formula & space group & system & method & remark & theoretical band gap [eV] & experiment \\
\hline
Sr$_4$ZnS$_5$ & I4/mmm & - & HSE06 & - & 2.49 & - \\
PtSb2 & Fm-3m & - & rev-vdW-DF2 & - & 0.00 & PtSb2 (Pa-3): band gap = 0.1 eV \\
SrMgGa$_4$ & P6/mmm & - & r2SCAN & - & 0.00 & - \\
BaMn(CO3)2 & R-3 & - & HSE06 & - & 5.15 & - \\
Cu$_2$NiWS$_5$ & C2 & - & r2SCAN+rVV10 & - & 0.29 & - \\
PbMgF$_6$ & R-3 & - & HSE06 & - & 5.44 & - \\
SrHfO3 & Cmcm & - & HSE06 & - & 5.60 & SrHfO3 (cubic perovskite, Pm-3m): band gap = 6.1 eV \\
GdAgSeS & P21 & - & HSE06 & - & 1.94 & - \\
CaH$_2$ & P4$_2$/mnm & - & HSE06 & - & 4.01 & - \\
NbVMo$_2$ & P4/mmm & - & r2SCAN & - & 0.00 & - \\
Na$_2$YNpSe$_4$ & P2/m & - & HSE06 & - & 1.60 & - \\
LuAg$_2$GaAl$_8$S$_{16}$ & I-4m2 & - & HSE06 & - & 2.81 & - \\
Hg3ZnS4 & Amm2 & - & HSE06 & - & 0.95 & - \\
Gd2W4O15 & P21/c & - & HSE06 & - & 5.49 & - \\
Ti2Pd2GaSb & I-42d & - & HSE06 & - & 0.82 & - \\
A15 Nb$_3$Al & Pm-3n & -1.5% strain along the [001] axis, no transverse cell relaxation & HSE06 & - & 0.00 & unstrained Nb3Al (Pm-3n): band gap = 0 eV (a metal, no gap) \\
EuGdAgTe$_3$ & P2$_1$/m & - & HSE06 & - & 0.73 & - \\
RbUOsO6 & Imma & - & r2SCAN & - & 0.55 & - \\
Dy3CoAlS7 & P63 & - & HSE06 & 4f levels left out & 1.85 & - \\
Li$_2$PrTbO$_2$Se$_2$ & P4mm & - & HSE06 & 4f levels left out & 3.51 & - \\
InSiTe$_2$S & C2 & - & HSE06+D3(BJ) & - & 0.96 & - \\
K5Pb3As3 & Pnma & - & r2SCAN+rVV10 & - & 1.04 & - \\
CaSn$_3$(P$_2$O$_7$)$_2$ & P2$_1$/c & - & HSE06 & - & 3.09 & - \\
TbYNBr$_3$ & C2/m & - & HSE06 & 4f levels left out & 2.78 & - \\